DFT results

Q: What does r²SCAN give for SrRu2Sb2 in #139?
A: The volume of the unit cell (Z = 2) is 226.9 Å³.

Q: What does RPBE give for GaN in #194?
A: The volume of the conventional unit cell is 40.92 Å³, the number of formula units Z is 2 and the volume per atom is 10.23 Å³.

Q: What does r²SCAN+rVV10 give for SnRu2Se4 in #14?
A: The conventional cell volume (56 atoms) is 1118 Å³.

Task: estimate the GGA-PBEsol result for Na2GeMoN4 in #82.
Answer: cell volume 226.7 Å³ and number of atoms in the cell 16

Q: What does GGA-PBE give for TmNiB2 in #62?
A: The unit-cell volume is 182.7 Å³, the number of atoms in the cell is 16 and the volume per atom is 11.42 Å³.

Q: What does AM05 give for ZrSiC2 in P3m1?
A: The unit-cell volume (4 atoms) is 52.58 Å³.

Q: What does GGA-PBEsol give for TiAuGa2 in #123?
A: The unit cell volume is 62.49 Å³ and the number of formula units Z is 1.

Task: estimate the AM05+U result for K4AuCuAsP in #8.
Answer: unit-cell volume 442.9 Å³ and number of formula units Z 2

Task: estimate the r²SCAN+rVV10 result for Rb2Na16Ba in R3m.
Answer: cell volume (hexagonal axes) 2558 Å³, number of atoms in the cell 57 and volume per atom 44.88 Å³

Task: estimate the r²SCAN+rVV10 result for K5V3F20 in #2.
Answer: unit cell volume (56 atoms) 806.4 Å³ and volume per atom 14.40 Å³

Task: estimate the HSE result for SrSnN2 in #122.
Answer: cell volume V 271.9 Å³, number of formula units Z 4 and volume per atom 17.00 Å³

Q: What does GGA-PBEsol give for Cs2PdO2 in #71?
A: The unit cell volume (10 atoms) is 196.1 Å³.

Task: estimate the PBE+D3(BJ) result for SiSn in #187.
Answer: unit cell volume (4 atoms) 109.3 Å³

Q: What does MACE-MPA-0 (machine-learned potential) give for Zr5Ge3 in P63/mcm?
A: The unit cell volume (Z = 2) is 316.6 Å³.

Task: estimate the PET-MAD-S 1.6 (machine-learned potential) result for La2Sn in #194.
Answer: volume of the conventional unit cell (6 atoms) 189.2 Å³

Q: What does r²SCAN give for Sr4Ca3Mg in P4/mmm?
A: The conventional cell volume (Z = 1) is 372.9 Å³.